Calculated properties

crystal & symmetry & system & functional & remark & result \\
\hline
α-quartz O2Si & - & F-on-O substitution next to an O vacancy & PBE0 & the host may rearrange around F_O(0) & binding energy E_b (positive = bound) for F_O^{0} + Vac_O^{0} → (F_O-Vac_O)^{0} 0.67 eV \\
baddeleyite-type HfO2 & - & interstitial H atom next to interstitial O & HSE06 hybrid DFT & - & binding energy E_b (positive = bound) for H_i^{+1} + O_i^{0} → (H_i-O_i)^{+1} 0.24 eV; binding energy E_b (positive = bound) for H_i^{+1} + O_i^{-2} → (H_i-O_i)^{-1} 1.10 eV; binding energy E_b (positive = bound) for H_i^{-1} + O_i^{-2} → (H_i-O_i)^{-3} -0.10 eV \\
molybdenite (MoS2) & #194 & F-on-S substitution next to a Se-on-S substitution & HSE06 hybrid DFT & F_S–Se_S(-1) has its parts in two layers & binding energy E_b (positive = bound) for F_S^{-1} + Se_S^{0} → (F_S-Se_S)^{-1} 0.04 eV \\
GaN & - & Cd-on-Ga substitution next to an interstitial Be atom & HSE06 hybrid DFT & - & binding energy E_b (positive = bound) for Cd_Ga^{-1} + Be_i^{+2} → (Cd_Ga-Be_i)^{+1} 1.37 eV \\
m-O2Zr & - & Al-on-Zr substitution next to a F-on-O substitution & HSE06 hybrid DFT & the host may rearrange around Al_Zr(+1) & binding energy E_b (positive = bound) for Fermi level at the host's own trapped hole's level -0.18 eV \\
4H-SiC & P63mc & P on Si's site next to vanadium (V, which isn't a vacancy) on Si's site & HSE06 hybrid DFT & - & binding energy E_b (positive = bound) for P_Si^{+1} + V_Si^{+1} → (P_Si-V_Si)^{+2} -0.45 eV; binding energy E_b (positive = bound) for P_Si^{+1} + V_Si^{0} → (P_Si-V_Si)^{+1} 0.08 eV; binding energy E_b (positive = bound) for P_Si^{+1} + V_Si^{-1} → (P_Si-V_Si)^{0} 0.54 eV \\
AlN & - & Hf-on-Al substitution next to interstitial N & HSE06 hybrid DFT & - & binding energy E_b (positive = bound) for Hf_Al^{+1} + N_i^{+1} → (Hf_Al-N_i)^{+2} -0.68 eV; binding energy E_b (positive = bound) for Hf_Al^{+1} + N_i^{0} → (Hf_Al-N_i)^{+1} 0.78 eV; binding energy E_b (positive = bound) for Hf_Al^{+1} + N_i^{-1} → (Hf_Al-N_i)^{0} 1.63 eV; binding energy E_b (positive = bound) for Hf_Al^{+1} + N_i^{-3} → (Hf_Al-N_i)^{-2} 2.95 eV \\
alpha-Al2O3 & #167 & C-on-Al substitution next to an Y-on-Al substitution & r2SCAN meta-GGA & the host may rearrange around C_Al–Y_Al(+3) & binding energy E_b (positive = bound) for C_Al^{+2} + Y_Al^{+1} → (C_Al-Y_Al)^{+3} 0.31 eV \\
β-Ga2O3 & C2/m & vacancy of Ga next to interstitial H & r2SCAN meta-GGA & v_Ga–H_i can rearrange into a lower defect; v_Ga can rearrange into a lower defect & binding energy E_b (positive = bound) for Vac_Ga^{-3} + H_i^{+1} → (Vac_Ga-H_i)^{-2} 2.30 eV \\
anatase (O2Ti) & - & F-on-O substitution next to a Mg-on-Ti substitution & HSE06 hybrid DFT & - & binding energy E_b (positive = bound) for Fermi level in the middle of the gap 0.51 eV; binding energy E_b (positive = bound) for Fermi level at the conduction band minimum 0.51 eV; binding energy E_b (positive = bound) for neutral pair from neutral constituents 2.81 eV \\
cubic In2O3 & - & In vacancy next to an interstitial H atom & HSE06 hybrid DFT & the host may rearrange around v_In–H_i(+1) & binding energy E_b (positive = bound) for Vac_In^{0} + H_i^{+1} → (Vac_In-H_i)^{+1} 1.30 eV \\
zircon (O4SiZr) & - & F-on-O substitution next to a Si vacancy & r2SCAN meta-GGA & F_O–v_Si can rearrange into a lower defect; v_Si can rearrange into a lower defect & binding energy E_b (positive = bound) for F_O^{+1} + Vac_Si^{-4} → (F_O-Vac_Si)^{-3} 3.28 eV \\